According to MS-PBEl, AlPt2Y (P6_3/mmc) has a unit cell volume (Z = 2) of 148.5 Å³.
At the DFT-LDA level, AlB4N4P (Cm) shows a cell volume of 224.0 Å³ and a number of atoms in the cell of 20.
At the r²SCAN level, PdLa3Ge3 (C2/m) shows a volume of the unit cell (Z = 4) of 710.1 Å³.
According to r²SCAN, ReRuO4 (Pnc2) has a volume of the conventional unit cell of 123.8 Å³ and a number of atoms in the cell of 12.
According to r²SCAN, SnInSb2 (Cmmm) has a unit-cell volume of 229.8 Å³ and a number of atoms in the cell of 8.
At the HSE level, Ca2LaPt2PdGa3 (Amm2) shows a volume of the unit cell (Z = 2) of 372.1 Å³.
According to r²SCAN, Zr3O (P6_3/mcm) has a cell volume V (Z = 2) of 146.6 Å³.
At the r²SCAN level, Al5CuZr2 (Pbam) shows a cell volume V (Z = 2) of 265.0 Å³.
According to r²SCAN+D3(BJ)-ATM, Ga5BSb6 (Pmm2) has a cell volume (12 atoms) of 318.0 Å³.
At the r²SCAN+rVV10 level, PaMnRa3S6 (R-3c) shows a volume of the unit cell (hexagonal axes) of 1824 Å³ and a number of atoms in the cell of 66.
At the PET-OMat-S (machine-learned potential) level, TaNbN2 (Pmc21) shows a unit cell volume (8 atoms) of 105.7 Å³.
According to PET-MAD-S 1.6 (machine-learned potential), CuAg4 (C2/c) has a unit cell volume of 325.6 Å³ and a number of formula units Z of 4.
According to PET-OMat-S (machine-learned potential), cubic perovskite ZrCaO3 has a volume of the conventional unit cell (5 atoms) of 70.78 Å³.
At the r²SCAN level, Al5NAs3Sb (Cm) shows a unit cell volume (20 atoms) of 438.0 Å³.
At the r²SCAN level, PtSrSi (P2_13) shows a cell volume V (Z = 4) of 275.5 Å³.
At the r²SCAN0 level, KAsF6 (R-3m) shows a cell volume (hexagonal axes, 24 atoms) of 332.9 Å³ and a volume per atom of 13.87 Å³.